{"formula": "Y2MnRuSi2", "sg": "P-4m2", "xc": "r²SCAN + SOC", "magnetocrystalline anisotropy energy per unit volume [MJ/m³]": 1.27, "magnetic anisotropy energy (MAE) [meV per magnetic atom]": 0.90, "magnetic anisotropy field H_K [T]": 9.7, "magnetic hardness parameter √(K/(μ₀M_s²))": 3.86, "theoretical (BH)_max [kJ/m³]": 21, "spin magnetisation [T]": 0.33}
{"formula": "monoclinic intermetallic Co5Rh2", "sg": "C2/c", "xc": "r²SCAN + SOC", "magnetocrystalline anisotropy energy per unit volume [MJ/m³]": 0.16, "magnetic anisotropy energy (MAE) [meV per magnetic atom]": 0.017, "magnetic anisotropy field H_K [T]": 0.26, "magnetic hardness parameter √(K/(μ₀M_s²))": 0.29, "theoretical (BH)_max [kJ/m³]": 271, "spin magnetisation [T]": 1.58}
{"formula": "Ni9Zn2Ga", "sg": "P4/mmm", "xc": "r²SCAN + SOC", "magnetocrystalline anisotropy energy per unit volume [MJ/m³]": -0.065, "magnetic anisotropy energy (MAE) [meV per magnetic atom]": -0.0059, "spin magnetisation [T]": 0.35}
{"formula": "Fe2Co", "sg": "C2/m", "xc": "r²SCAN + SOC", "magnetocrystalline anisotropy energy per unit volume [MJ/m³]": 0.053, "magnetic anisotropy energy (MAE) [meV per magnetic atom]": 0.0038, "magnetic anisotropy field H_K [T]": 0.054, "magnetic hardness parameter √(K/(μ₀M_s²))": 0.10, "theoretical (BH)_max [kJ/m³]": 103, "spin magnetisation [T]": 2.48, "observed": "Fe2Co (phase not stated): saturation magnetisation = 2.43 T (298 K, saturation induction, approximate composition)"}
{"formula": "Mo3MnB3", "sg": "Cmcm", "xc": "r²SCAN + SOC", "magnetocrystalline anisotropy energy per unit volume [MJ/m³]": 0.72, "magnetic anisotropy energy (MAE) [meV per magnetic atom]": 0.33, "magnetic anisotropy field H_K [T]": 5.7, "magnetic hardness parameter √(K/(μ₀M_s²))": 3.01, "theoretical (BH)_max [kJ/m³]": 20, "spin magnetisation [T]": 0.32}
{"formula": "orthorhombic intermetallic Ni3Pt", "sg": "Cmmm", "xc": "r²SCAN + SOC", "magnetocrystalline anisotropy energy per unit volume [MJ/m³]": 2.88, "magnetic anisotropy energy (MAE) [meV per magnetic atom]": 0.29, "magnetic anisotropy field H_K [T]": 11, "magnetic hardness parameter √(K/(μ₀M_s²))": 2.79, "theoretical (BH)_max [kJ/m³]": 93, "spin magnetisation [T]": 0.68, "observed": "Ni0.75Pt0.25 (alloy): saturation moment per atom = 0.44 μB"}
{"formula": "trigonal lead magnesium manganese chloride (PbMgMnCl6)", "sg": "P-31c", "xc": "r²SCAN + SOC", "magnetocrystalline anisotropy energy per unit volume [MJ/m³]": -0.056, "magnetic anisotropy energy (MAE) [meV per magnetic atom]": -0.078}
{"formula": "rhombohedral gallium aluminum chromium oxide (Ga2AlCrO6)", "sg": "R3", "xc": "r²SCAN + SOC", "magnetocrystalline anisotropy energy per unit volume [MJ/m³]": 0.013, "magnetic anisotropy energy (MAE) [meV per magnetic atom]": 0.0079}
{"formula": "Cu2MnTi3S8", "sg": "R-3m", "xc": "r²SCAN + SOC", "magnetocrystalline anisotropy energy per unit volume [MJ/m³]": 0.050, "magnetic anisotropy energy (MAE) [meV per magnetic atom]": 0.079, "magnetic anisotropy field H_K [T]": 0.57, "magnetic hardness parameter √(K/(μ₀M_s²))": 1.13, "theoretical (BH)_max [kJ/m³]": 10, "spin magnetisation [T]": 0.22}
{"formula": "tetragonal intermetallic CoRh2Zn", "sg": "P4/mmm", "xc": "r²SCAN + SOC", "magnetocrystalline anisotropy energy per unit volume [MJ/m³]": 0.95, "magnetic anisotropy energy (MAE) [meV per magnetic atom]": 0.31, "magnetic anisotropy field H_K [T]": 2.8, "magnetic hardness parameter √(K/(μ₀M_s²))": 1.28, "theoretical (BH)_max [kJ/m³]": 145, "spin magnetisation [T]": 0.85}
{"formula": "tetragonal manganese hafnium sulfide (Mn2HfS4)", "sg": "P4122", "xc": "r²SCAN + SOC", "magnetocrystalline anisotropy energy per unit volume [MJ/m³]": -0.019, "magnetic anisotropy energy (MAE) [meV per magnetic atom]": -0.0086}
{"formula": "tetragonal intermetallic VNi3Pd12", "sg": "P4/mmm", "xc": "r²SCAN + SOC", "magnetocrystalline anisotropy energy per unit volume [MJ/m³]": -0.47, "magnetic anisotropy energy (MAE) [meV per magnetic atom]": -0.17, "spin magnetisation [T]": 0.22}
{"formula": "TiMnCo2Pt2Al2", "sg": "P-4m2", "xc": "r²SCAN + SOC", "magnetocrystalline anisotropy energy per unit volume [MJ/m³]": -4.92, "magnetic anisotropy energy (MAE) [meV per magnetic atom]": -1.1, "spin magnetisation [T]": 0.75}
{"formula": "orthorhombic intermetallic TaFeIrPt", "sg": "Pmmm", "xc": "r²SCAN + SOC", "magnetocrystalline anisotropy energy per unit volume [MJ/m³]": 2.62, "magnetic anisotropy energy (MAE) [meV per magnetic atom]": 0.95, "magnetic anisotropy field H_K [T]": 17, "magnetic hardness parameter √(K/(μ₀M_s²))": 4.59, "theoretical (BH)_max [kJ/m³]": 31, "spin magnetisation [T]": 0.39}
{"formula": "cubic intermetallic TaMoMn4", "sg": "F-43m", "xc": "r²SCAN + SOC", "magnetocrystalline anisotropy energy per unit volume [MJ/m³]": 3.98, "magnetic anisotropy energy (MAE) [meV per magnetic atom]": 0.52}
{"formula": "tetragonal intermetallic ScHf2Co3", "sg": "P4/mmm", "xc": "r²SCAN + SOC", "magnetocrystalline anisotropy energy per unit volume [MJ/m³]": 1.18, "magnetic anisotropy energy (MAE) [meV per magnetic atom]": 0.23, "magnetic anisotropy field H_K [T]": 11, "magnetic hardness parameter √(K/(μ₀M_s²))": 4.62, "theoretical (BH)_max [kJ/m³]": 14, "spin magnetisation [T]": 0.26}
{"formula": "monoclinic C7H5FeNO5", "sg": "P21/c", "xc": "r²SCAN + SOC", "magnetocrystalline anisotropy energy per unit volume [MJ/m³]": 0.33, "magnetic anisotropy energy (MAE) [meV per magnetic atom]": 0.37, "magnetic anisotropy field H_K [T]": 3.2, "magnetic hardness parameter √(K/(μ₀M_s²))": 2.50, "theoretical (BH)_max [kJ/m³]": 13, "spin magnetisation [T]": 0.26}
{"formula": "monoclinic intermetallic W2NiPt8", "sg": "C2/m", "xc": "r²SCAN + SOC", "magnetocrystalline anisotropy energy per unit volume [MJ/m³]": 0.91, "magnetic anisotropy energy (MAE) [meV per magnetic atom]": 0.93, "spin magnetisation [T]": 0.07}
{"formula": "tetragonal Tl2TcBr2Cl4", "sg": "I4/mmm", "xc": "r²SCAN + SOC", "magnetocrystalline anisotropy energy per unit volume [MJ/m³]": -0.54, "magnetic anisotropy energy (MAE) [meV per magnetic atom]": -0.82}
{"formula": "MnAl5", "sg": "P-62m", "xc": "r²SCAN + SOC", "magnetocrystalline anisotropy energy per unit volume [MJ/m³]": 0.067, "magnetic anisotropy energy (MAE) [meV per magnetic atom]": 0.037}